DFT results

orthorhombic TcAl2 (Cmcm); r2SCAN meta-GGA; unit cell volume (Z = 4) 171.7 Å³; volume per atom 14.31 Å³
ScIn2Al2N5 (R3m); DFT (PBEsol); unit cell volume (hexagonal axes) 791.7 Å³; number of formula units Z 6; volume per atom 13.19 Å³
tetragonal ZnPtS2 (P42/mmc); r2SCAN meta-GGA; unit cell volume (8 atoms) 153.4 Å³
monoclinic La2AgFeO6 (P21/c); r²SCAN+U; unit cell volume (20 atoms) 259.6 Å³
orthorhombic PtCu6Au5 (Immm); r2SCAN meta-GGA; unit cell volume (Z = 2) 343.4 Å³
tetragonal TaIr4Ga3 (I4/mmm); DFT (PBEsol); unit cell volume 229.4 Å³; number of formula units Z 2
hexagonal germanium carbide (P-6m2); DFT (PBEsol); unit cell volume 96.67 Å³; number of atoms in the cell 8
monoclinic Ba8AuIn2 (C2/m); r2SCAN meta-GGA; unit cell volume 988.6 Å³; number of atoms in the cell 22
tetragonal TiTa2N (P4/nmm); r2SCAN meta-GGA; unit cell volume 113.0 Å³; number of formula units Z 2
monoclinic Rb2GeSe3 (C2/m); PET-OMat-S (machine-learned potential); unit cell volume (24 atoms) 883.9 Å³
monoclinic Al3SbAs2O12 (C2); DFT (PBE); unit cell volume (36 atoms) 545.8 Å³
LaY2AlC (P4/mmm); r2SCAN meta-GGA; unit cell volume (Z = 1) 125.8 Å³; volume per atom 25.16 Å³
trigonal BaMg2FeH8 (P-3m1); r2SCAN meta-GGA; unit cell volume 123.0 Å³; number of formula units Z 1
W5Mo3 (R32); PET-OMat-S (machine-learned potential); unit cell volume (hexagonal axes) 390.6 Å³; number of formula units Z 3
W4S5Se3 (Cm); PBE+D3(BJ); unit cell volume 439.1 Å³; number of formula units Z 2
rhombohedral Y2CoAgO6 (R-3); r2SCAN meta-GGA; unit cell volume (hexagonal axes) 351.0 Å³; number of formula units Z 3